| Compound | Space group | Case | Theory | Remark | Result |
|---|---|---|---|---|---|
| trigonal NaAgHfF₆ | P3̄1c, No. 163 | - | HSE06 | - | calculated energy band gap 5.2 eV |
| rhombohedral RaHf(BO₃)₂ | R3̄c, No. 167 | - | r2SCAN | - | mean atomic volume 13 Å³/atom |
| tetragonal MgTi₂Pd₃ | P4/mmm, No. 123 | constrained to the MgSc₂Pd₃ lattice | LDA+SOC | - | near-Fermi-level density of states (DOS, window half-width ≈ 0.2 eV) 1.322 states/eV per atom; maximum atom-resolved spin moment 0.011 μ_B |
| orthorhombic Th₃NbN₆ | Cmc2₁, No. 36 | - | r2SCAN | - | DOS(E_F) (with SOC) 0.54 per eV per atom |
| SrCuSeF | P4/nmm | - | r2SCAN shifted to the HSE06 gap | - | refractive index perpendicular to the c axis at 589 nm 2.51; index of refraction for c-polarized light (589 nm) 2.31 |
| trigonal RbMnSbI₆ | P312, No. 149 | - | r2SCAN+U+rVV10 | - | unsigned on-site spin magnetic moment (Mn, w/ SOC) 4.62 μ_B |
| tetragonal Sc₂AuZn₂ | I4mm, No. 107 | - | r2SCAN | - | average atomic basin volume of scandium from Bader analysis 11.7 Å^3; average atomic basin volume of gold from Bader analysis 24.6 Å^3; average atomic basin volume of zinc from Bader analysis 20.6 Å^3 |
| C-type lutetium pyrosilicate | - | - | HSE06 | - | net magnetization 0.0 μ_B/atom |
| galena (lead(II) sulfide) | - | F replacing S | HSE06 | further charges may be stable | transition level ε(+1/0) measured from the VBM 0.81 eV; transition level ε(+1/0) measured down from the CBM 0.00 eV |
| trigonal BaSn₂Te₃ | P3̄m1, No. 164 | uniaxially strained by -1.2% along [0001] | vdW-DF2 | - | calculated energy band gap 0.8 eV |
| Sr2CaAg3Bi4 | P-4m2 | - | r2SCAN+rVV10 | - | absolute value of eQV_zz/h at the calcium nucleus 0.842 MHz; highest-frequency Ca NQR line 0.180 MHz |
| orthorhombic Y₄ZnTe | Pnma, No. 62 | - | r2SCAN | - | mean net atomic charge of Y from Bader analysis 1.02 e; mean net atomic charge of Zn from Bader analysis -2.24 e; mean net atomic charge of Te from Bader analysis -1.83 e |